DFT results

Calculations on a sheet of W4S5Se3 (Cm) (1 layer) with PBE+D3(BJ) yield a cleavage energy of 0.57 J/m².
With DFT (r2SCAN), we obtain for AgInTe2 (Fd-3m, cubic) a net magnetic moment μ of 0.00 Bohr magnetons per atom.
Calculations on a sheet of ScAgP2S6 (P-31c) (2 layers) with rev-vdW-DF2 yield a cleavage energy of 0.33 J/m².
Calculations on IrZn (R-3m) with DFT (r2SCAN) yield a bulk elastic modulus of 233 GPa.
Calculations on TlOsCl6 (F-43m, cubic) with DFT (r2SCAN) yield an atomic volume of 29.5 A^3/atom.
Calculations on Ra2TiSnO6 (Fm-3m, cubic) with hybrid DFT (HSE06) yield a computed electronic band gap of 4.16 eV.
Calculations on ThPO3F3 (Cc, monoclinic) with DFT (r2SCAN) yield a ρ_calc of 4.25 g/cm^3, an E_compound − E_competing phases of 46 meV per atom and an atomization energy per atom of 6.01 eV atom⁻¹.
Calculations on RbAu (Fm-3m, cubic) with HSEsol yield a computed electronic band gap of 2.59 eV.
With MACE-MPA-0 (machine-learned potential), we obtain for TiSi (Cmmm, orthorhombic) (+2% [010] uniaxial strain) a lowest zone-centre optic mode frequency (negative when imaginary) of 135.8 1/cm.
With hybrid DFT (HSE06), we obtain for Li2AgCuF6 (R-3, rhombohedral) a maximum on-site magnetic moment of 1.26 μB, a J_s of 0.00 T and a min(E_non-FM) − E_FM of -3 meV per magnetic atom.
Calculations on ScRhO3 (R-3, rhombohedral) with r2SCAN+rVV10 yield a net magnetic moment μ of 0.00 Bohr magnetons per atom.
Calculations on GdMn4Al8 (I4/mmm) with DFT (r2SCAN) (remark: the magnetic order is undecided) yield a maximum on-site magnetic moment of 7.23 μB, a J_s of 0.22 T, an absolute DOS spin polarization at E_F of 46 % and a min(E_non-FM) − E_FM of -33 meV per magnetic atom.